First-principles data

| formula | space group | method | result |
|---|---|---|---|
| Rh<sub>3</sub>TiY<sub>2</sub> | P4/mmm | PET-OMat-S (machine-learned potential) | unit cell volume 110.3 Å³; number of atoms in the cell 6 |
| Y2IrNiAl | Imm2 | DFT-r2SCAN | volume of the conventional unit cell (10 atoms) 194.5 Å³ |
| ReTe<sub>2</sub>Cl<sub>12</sub> | P-1 | r2SCAN+rVV10 | conventional cell volume 404.1 Å³; number of formula units Z 1 |
| TeO3 | P6322 | TM | unit cell volume 87.78 Å³; number of atoms in the cell 8; volume per atom 10.97 Å³ |
| HgSnBi2 | P4/mmm | DFT-r2SCAN | unit cell volume (Z = 1) 123.2 Å³ |
| HfPb2Si3N8 | C2 | DFT-PBEsol | conventional cell volume (28 atoms) 351.0 Å³; volume per atom 12.54 Å³ |
| cubic V<sub>3</sub>Si | - | DFT (LDA) | volume of the unit cell (Z = 2) 98.14 Å³ |
| Ga<sub>2</sub>InAs<sub>3</sub> | Cmc2<sub>1</sub> | DFT-PBEsol | cell volume V 584.5 Å³; number of atoms in the cell 24 |